[r2SCAN] monoclinic AuPdRhLa2 in P21/m, monoclinic: resistivity–mean free path product along the worst axis = 28.1 ×10⁻¹⁶ Ω m²
[r2SCAN] orthorhombic Cu3BaO4 in Cmmm, orthorhombic: energy above the hull (EAH) = 11 meV per atom, cohesion energy = 4.44 eV/atom, ρ_calc = 5.45 g/cm^3
[r2SCAN] monoclinic Cr4Nb2C3 in C2/m, monoclinic: E_f = -0.14 eV/atom
[HSE06] β-Si3N4 in P63/m, O on N's site next to interstitial H: defect magnetic moment μ in the q = +2 state = 0 Bohr magnetons, defect magnetic moment μ in the q = -2 state = 0 Bohr magnetons
[r2SCAN] MgTi2Co2Ir2Al in P-4m2: electronic DOS at the Fermi energy = 0.28 per eV per atom
[HSE06] trigonal ScZnAgF6 in P-31c, trigonal: computed bandgap = 4.75 eV
[r2SCAN] Si, (100) slab: E_surf = 1.49 J/m²; vs experimental value: surface energy 1.36 J/m² (diamond, single crystal, (100) face)
[r2SCAN] rhombohedral NbLu2LiO6 in R3, rhombohedral, on the lattice of LiSc2NbO6: average nearest-neighbour interatomic distance = 1.981 Å, mean bond length between the Lu site and its 6 nearest neighbours = 2.197 Å
[r2SCAN+rVV10] amorphous Ge–Te–Se (23 at.% Ge, 44 at.% Te and 33 at.% Se) (remark: a learned potential made the glass): specific heat capacity in the harmonic approximation at 500 K = 0.248 kJ/(kg K), specific heat capacity in the harmonic approximation at 600 K = 0.249 kJ/(kg K)
[r2SCAN, with a whole hole] triclinic CrCaP2O7 in P-1, triclinic: absorption cross-section at the first O K-edge peak with a full core hole = 1.550 Mb, O K-edge first-peak energy with a full core hole = 536.89 eV, energy of the first inflection in the oxygen K-edge XANES in the full core-hole (FCH) approximation = 534.3 eV, O K-edge XANES main peak position with a full core hole = 536.9 eV
[r2SCAN] cubic CaHF in F-43m, cubic: average Bader volume of Ca = 12.4 Å^3, average Bader volume of H = 12.3 Å^3, average Bader volume of F = 15.2 Å^3
[r2SCAN] tetragonal Ir2BaAsP in I4mm, tetragonal: imaginary part of the dielectric constant due to interband transitions at 0.5 eV = 3.5, imaginary part of the dielectric constant due to interband transitions at 0.75 eV = 5.1, imaginary part of the dielectric constant due to interband transitions at 1 eV = 9.4, imaginary part of the dielectric constant due to interband transitions at 1.25 eV = 14, imaginary part of the dielectric constant due to interband transitions at 1.5 eV = 12, imaginary part of the dielectric constant due to interband transitions at 2 eV = 11
[r2SCAN] cubic InPt4Sm in F-43m, cubic, (110) slab, outermost layer 2 Pt, subsurface SmPt2In: electron work function = 4.39 eV
[r2SCAN] tetragonal ZrSrSi in P4/nmm, tetragonal (remark: the magnetic order is undecided): largest atom-resolved magnetic moment = 0.25 Bohr magnetons, saturation magnetization = 0.00 T, absolute spin polarisation at the Fermi level = 0.00 %, ferromagnetic stabilization energy relative to the lowest competing magnetic order = -3 meV per magnetic atom
[a dielectric-dependent hybrid+SOC] SrZr0.75Sn0.25O3/BaSnO3 on BaSnO3(001): ΔEv (SrZr0.75Sn0.25O3 relative to BaSnO3) = -0.032 eV, computed band gap of SrZr0.75Sn0.25O3 = 6.146 eV, computed band gap of BaSnO3 = 3.031 eV
[r2SCAN] orthorhombic PbNaClF2 in Cmcm, orthorhombic: me* = 0.86 m₀
[r2SCAN] orthorhombic ScYGe2 in Pmc21, orthorhombic: average Bader volume of Y = 16.2 Å^3, average Bader volume of Sc = 13.1 Å^3, average Bader volume of Ge = 27.2 Å^3
[HSE06] monoclinic UIn3I2Cl6 in C2/m, monoclinic: computed bandgap = 0.60 eV
[HSE06+SOC] rhombohedral WTe2 in R3m, rhombohedral, positive charge carriers (holes): Seebeck coefficient at 300 K and a carrier concentration of 1e+18 cm⁻³ = 489 uV/K, Seebeck coefficient at 300 K and a carrier concentration of 1e+19 cm⁻³ = 290 uV/K, Seebeck coefficient at 300 K and a carrier concentration of 1e+20 cm⁻³ = 101 uV/K, Seebeck coefficient at 300 K and a carrier concentration of 1e+21 cm⁻³ = 28 uV/K
[r2SCAN] monoclinic Al4Mn3Si2 in C2, monoclinic: relative change in magnetic moment per unit volumetric strain, (dM/M)/(dV/V) = 3.92, hydrostatic bulk modulus = 89.0 GPa
[r2SCAN] tetragonal AlGaAg2Se4 in I-4, tetragonal, (121) slab: E_surf = 0.49 J/m²
[r2SCAN] rhombohedral Ga2Zn2Rh2Mg in R-3m, rhombohedral: optical reflectivity R at 450 nm = 46 %, optical reflectivity R at 550 nm = 48 %, optical reflectivity R at 633 nm = 49 %, optical reflectivity R at 650 nm = 50 %
[r2SCAN+rVV10] triclinic C15H24N2O4 in P1, triclinic: elastic constant C24 = -0.2 GPa, elastic constant C25 = -2.1 GPa, elastic constant C26 = 4.9 GPa, elastic constant C34 = 0.8 GPa, elastic constant C35 = 0.2 GPa, elastic constant C36 = -0.1 GPa
[r2SCAN with HSE06 band edges] Ca3SeS2 in P-3m1, interstitial Se, in the growth that favours it most: energy of formation for net charge +2 with the electron chemical potential at the VBM = 1.59 eV, energy of formation for net charge +1 with the electron chemical potential at the VBM = 1.88 eV